Simulation summary

When rhombohedral La2CoCrO6 (R-3) is calculated with r2SCAN+U (remark: without LO-TO splitting), the maximum zone-center phonon frequency (no LO-TO splitting) is 702 1/cm. We ran r2SCAN on a neutral vacant O site (VO) in orthorhombic MgAlON (Pca21) (in the oxygen-rich limit) and found that its defect formation energy (no ionic relaxation) is 6.98 eV and its change in total magnetic moment is 0.0 μB. We ran r2SCAN+U on monoclinic Sr2V3O9 (Cc) and found that its elastic constant C11 is 175 GPa, its elastic constant C12 is 54.8 GPa, its elastic constant C13 is 68.7 GPa, its elastic constant C22 is 191 GPa, its elastic constant C23 is 62.7 GPa and its elastic constant C33 is 104 GPa. We ran MS0 on tetragonal AgSc2AsSe2 (I-4m2) (with the lattice vectors of AgIn2AsSe2) and found that its calculated lowest direct band-gap energy E_dir is 1.810 eV. We ran r2SCAN+rVV10 on C8H16Cl2O2Pt (C2/c) and found that its electron DOS effective mass is 11 m_e, its N_C (300 K) is 9.7e+20 cm^-3, its energy separation to the next conduction band is 0.00 eV, its m_h is 23 m_e, its valence band DOS mass is 13 m_e and its effective density of states in the valence band at 300 K is 1.2e+21 cm^-3. When electrons in Sr2AlO3F (P4/nmm) is calculated with HSE06+SOC, the thermoelectric power at 900 K and a carrier density of 1e+18 cm⁻³ is -561 μV K⁻¹, the thermoelectric power at 900 K and a carrier density of 1e+19 cm⁻³ is -364 μV K⁻¹, the thermoelectric power at 900 K and a carrier density of 1e+20 cm⁻³ is -182 μV K⁻¹ and the thermoelectric power at 900 K and a carrier density of 1e+21 cm⁻³ is -67 μV K⁻¹. We ran r2SCAN+rVV10 with HSE06 band edges on the monoclinic scandium tantalate (110)/cubic Cu3VS4 (110) heterojunction and found that its hole barrier from ScTaO4 into Cu3VS4 is -3.16 eV and its electron barrier from Cu3VS4 into ScTaO4 is 0.635 eV. We ran r2SCAN on ZrTiO4 (P2/c) and found that its effective mass m_n* for electrons 29° away from the a axis is 1.5 m_e, its electron effective mass along a direction 29° from the reciprocal axis c* is 3.1 m_e and its m_e*[010] is 4.8 m_e. We ran HSE06 on monoclinic YBiO4 (P2/c) and found that its calculated bandgap is 2.15 eV. When monoclinic barium disilicate is calculated with r2SCAN, the energy of the next band above the CBM at the same k-point, relative to the CBM is 1.06 eV, the minimum energy spacing between the highest and second-highest valence bands near the band edge is 0.00 eV, the effective hole mass m_h* along the direction of smallest mass is 6.34 m_e, the hole effective mass in the heaviest direction is 22.66 m_e, the absolute VBM offset between spin channels is 0.00 eV and the VB1–VB2 splitting at the VBM is 0.15 eV. We ran r2SCAN shifted to the HSE06 gap on rhombohedral Sr4RuO6 (R-3c) and found that its calculated excess of the optical onset over the energy gap is 0.24 eV, its absorption threshold for vertical transitions at α = 10 μm⁻¹ is 3.14 eV, its optical absorption coefficient for vertical transitions at a wavelength of 589 nm is 0.58 per μm and its photovoltaic efficiency limit of a 0.5 μm film from direct optical transitions is 9.9 %. We ran r2SCAN on trigonal TiCo2P2 (P-3m1) and found that its out-of-plane (c-axis) ρλ product is 11.29 10⁻¹⁶ Ω m². When orthorhombic barium magnesium fluoride (Cmc21) is calculated with r2SCAN, harmonic, the lowest zone-center optical phonon frequency from r2SCAN (imaginary modes shown as negative) is 55 1/cm, the highest Γ-point phonon frequency without LO-TO splitting (r2SCAN) is 515 1/cm, the minimum r2SCAN phonon frequency at cell-doubling zone-boundary points (negative if imaginary) is 31 1/cm, the most negative vibrational frequency with the r2SCAN meta-GGA (0 if all frequencies are real) is 0 1/cm, the upper limit of the r2SCAN phonon spectrum is 569 1/cm and the mode-averaged phonon frequency ω_avg from the r2SCAN meta-GGA is 252 1/cm. We ran MACE-MPA-0 (machine-learned potential) on an Ir-for-Rh substitution (IrRh) in tetragonal SrRhPF (P4/nmm) (1 out of 8) and found that its ΔE_sub is 0.20 eV. We ran r2SCAN+U shifted to the HSE06 gap on SrVSiO5 (C2/c) and found that its n(589 nm) for E ⊥ bc is 1.94, its n_b(589 nm) is 1.97 and its refractive index for 589 nm light polarised parallel to the c-axis is 2.36. When monoclinic Cs2CeHo2Se6 (C2/m) is calculated with r2SCAN+rVV10 (remark: 4f levels left out), the calculated bandgap is 1.13 eV.